DFT results

1. La5Pb3 in P63/mcm: PBE volume of the conventional unit cell (Z = 2) 569.0 Å³
2. rhombohedral MgY2Se4 in R-3m, No. 166: r2SCAN+D3(BJ) volume of the unit cell (hexagonal axes, 21 atoms) 628.1 Å³, volume per atom 29.91 Å³
3. monoclinic CuIn2GeO6 in P21/c, No. 14: r2SCAN cell volume 916.8 Å³, number of atoms in the cell 80
4. SrLaFeO4 in I4mm: HSE06 conventional cell volume 188.7 Å³, number of atoms in the cell 14, volume per atom 13.48 Å³
5. orthorhombic TiVCSi in Pmm2, No. 25: HSE06 unit cell volume (Z = 2) 99.47 Å³, volume per atom 12.43 Å³
6. GeSiC3 in Imm2: PET-OMat-S (machine-learned potential) volume of the conventional unit cell 203.1 Å³, number of formula units Z 4, volume per atom 10.15 Å³
7. rhombohedral InAlO2 in R-3m, No. 166: PBEsol cell volume V (hexagonal axes) 140.6 Å³, number of atoms in the cell 12
8. monoclinic Ti2ZnAl3 in P2/m, No. 10: HSE12s cell volume 93.32 Å³, number of formula units Z 1
9. triclinic NaBr7 in P-1, No. 2: r2SCAN+rVV10 conventional cell volume (Z = 2) 506.7 Å³
10. tetragonal ZrTiCu2 in P4mm, No. 99: EAM (force field) conventional cell volume (12 atoms) 184.1 Å³
11. tetragonal SrCuRhSb2 in P4/nmm, No. 129: PBEsol volume of the unit cell (10 atoms) 218.5 Å³, volume per atom 21.85 Å³
12. monoclinic Na3Li2SrNbNiAs4 in Pm, No. 6: r2SCAN+rVV10 unit-cell volume (Z = 1) 258.0 Å³, volume per atom 21.50 Å³
13. rhombohedral MnHgSe2 in R-3m, No. 166: PET-OMat-S (machine-learned potential) volume of the conventional unit cell (hexagonal axes) 300.5 Å³, number of atoms in the cell 12, volume per atom 25.04 Å³
14. trigonal TiSn3S3Se5 in P3m1, No. 156: r2SCAN+rVV10 unit cell volume 290.1 Å³, number of atoms in the cell 12
15. tetragonal ZnTi2GeS6 in I41/amd, No. 141: r2SCAN cell volume (Z = 8) 1588 Å³
16. hexagonal YAgSn in P63mc, No. 186: r2SCAN unit cell volume 142.7 Å³, number of atoms in the cell 6
17. tetragonal PbCdS2 in P4/mmm, No. 123: BEEF-vdW conventional cell volume 98.71 Å³, number of atoms in the cell 4
18. trigonal Be2BiI in P3m1, No. 156: PET-OMat-S+D3(BJ) (machine-learned potential) volume of the unit cell (Z = 1) 100.8 Å³
19. orthorhombic BaPb2Te3 in Immm, No. 71: r2SCAN+rVV10 cell volume V (Z = 2) 446.9 Å³, volume per atom 37.24 Å³
20. rhombohedral BaSnF6 in R-3m, No. 166: LDA unit-cell volume (hexagonal axes, 24 atoms) 340.3 Å³, volume per atom 14.18 Å³
21. cubic SbS7F48 in Im-3m, No. 229: rev-vdW-DF2 cell volume 1718 Å³, number of formula units Z 2
22. CaRhBi in Pnma: PET-OMAD-S (machine-learned potential) volume of the conventional unit cell (12 atoms) 270.5 Å³
23. monoclinic Zr3Ti2O10 in C2/m, No. 12: MACE-MPA-0 (machine-learned potential) unit cell volume 329.9 Å³, number of formula units Z 2
24. V5S9 in Cm: r2SCAN unit cell volume 1002 Å³, number of atoms in the cell 56
25. monoclinic TiMoGeSi3 in C2, No. 5: PBEsol cell volume 167.2 Å³, number of formula units Z 2
26. hexagonal NiSe in P63/mmc, No. 194: LDA unit cell volume (4 atoms) 57.30 Å³, volume per atom 14.32 Å³
27. Ba2TiSnO6 in Fm-3m: PBE unit-cell volume (40 atoms) 557.8 Å³, volume per atom 13.95 Å³
28. ZrTiFe4 in F-43m: PBEsol (remark: doubtful) cell volume V (24 atoms) 313.3 Å³
29. orthorhombic SiGe in Pmma, No. 51: GFN1-xTB (tight binding) cell volume 92.41 Å³, number of formula units Z 2
30. tetragonal LaTeCl in P4/nmm, No. 129: r2SCAN unit cell volume (Z = 2) 173.0 Å³
31. rhombohedral TlVC2 in R3m, No. 160: revPBE unit-cell volume (hexagonal axes, Z = 3) 181.3 Å³, volume per atom 15.11 Å³
32. hexagonal ScMgIn in P-62m, No. 189: r2SCAN volume of the conventional unit cell 205.4 Å³, number of formula units Z 3